First-principles data

derived from AMSET without the carriers' screening of phonons (r2SCAN's bands fitted to HSE06's, with spin-orbit coupling), and from the phonons' Boltzmann equation (r2SCAN+rVV10) gives STe₄ [P3₂21] (temperature: 300) a peak figure of merit with electrons at 300 K for the calculated lattice of 0.38.